{"compound": "Co8 In1 Zr3", "space_group": "P3m1", "method": "r2SCAN", "cell volume (Z = 1) [Å³]": 167.2}
{"compound": "Se2 Ta3", "space_group": "I4/mmm", "method": "r2SCAN+rVV10", "cell volume (10 atoms) [Å³]": 194.0}